r²SCAN run on Ca5YGa6 (Immm) finished: bulk modulus = 45 GPa
r²SCAN run on LaAu4Ga2Al (R-3m) finished: permittivity at 633 nm (ε1) = -9.1, permittivity at 633 nm (ε2) = 20
r²SCAN run on CuZn5 (Amm2) finished: elastic constant (C11) = 193 GPa, elastic constant (C12) = 79.1 GPa, elastic constant (C13) = 73.3 GPa, elastic constant (C22) = 158 GPa, elastic constant (C23) = 72.7 GPa, elastic constant (C33) = 167 GPa
HSE run on SnGe3O8 (Immm) finished: theoretical band gap = 3.28 eV
r²SCAN run on ScZrSnC (P-3m1) finished: plasma frequency = 3.87 eV, rms Fermi velocity = 4.55 ×10⁵ m/s, resistivity times mean free path = 18.0 ×10⁻¹⁶ Ω m², lowest plasma frequency = 1.77 eV, highest plasma frequency = 4.57 eV, resistivity times mean free path along best axis = 13.4 ×10⁻¹⁶ Ω m²
vdW-DF3-opt1 run on InBPSb (R3m) finished: lowest optical phonon at the zone centre (negative if imaginary) = 62.77 cm⁻¹
r2SCAN+rVV10 run on LiUBr6 (C2) finished: energy above hull = 16 meV/atom, cohesive energy = 3.57 eV/atom, density = 4.85 g/cm³, formation energy with spin-orbit coupling = -1.519 eV/atom
r²SCAN run on YPd2Ge2 (I4/mmm) (remark: without LO-TO splitting) finished: top optical phonon = 263 cm-1
GGA-PBEsol run on BaPt2In (11-20) surface (P6_3/mmc), slab thickness = 11.6 Å finished: surface energy = 0.94 J/m2
r²SCAN run on HfTiNb2 (F-43m) finished: nearest neighbours (Hf–Nb) = 2.91 Å, nearest neighbours (Hf–Ti) = 2.91 Å, nearest neighbours (Ti–Nb) = 2.91 Å
r²SCAN run on Cu2PtSn (Pmmn) finished: colour CIELAB (L*) = 77, colour CIELAB (a*) = 5, colour CIELAB (b*) = 1, colour CIELAB (C*) = 5
r²SCAN run on La4Al3I6 (P-31m) finished: net moment = 0.06 μB/atom